PBEsol predicts that Al₂BaHfO₆ in No. 123 has a unit cell volume (10 atoms) of 103.2 Å³.
r²SCAN+rVV10 gives InPbTi₆ in No. 200 a volume of the unit cell (Z = 1) of 144.5 Å³.
r²SCAN+rVV10 predicts that BaS₂Yb in No. 166 has a unit cell volume (hexagonal axes, 12 atoms) of 315.5 Å³.
PBE predicts that CdS₅Zn₄ in No. 119 has a volume of the unit cell (20 atoms) of 424.7 Å³.
PBEsol gives AuInNi₂ in No. 221 a volume of the conventional unit cell of 226.7 Å³ and a number of formula units Z of 4.
PET-OMAD-S (machine-learned potential) predicts that B2 AlPt has a unit cell volume of 28.63 Å³ and a number of formula units Z of 1.
PBE predicts that Ge₂LaMg₂ in No. 164 has a unit cell volume of 128.0 Å³ and a number of atoms in the cell of 5.
PBEsol predicts that Br₃K₆N in No. 225 has a unit cell volume (Z = 4) of 1521 Å³.